Calculated properties

At the r2SCAN level, orthorhombic MnFeCo6 [No. 38] shows a mean formation energy of a set of vacancies of 1.73 eV.
According to r2SCAN, orthorhombic Hf3Ni4Ge2Si2 [No. 71] has a mean formation energy of a set of vacancies of 1.73 eV.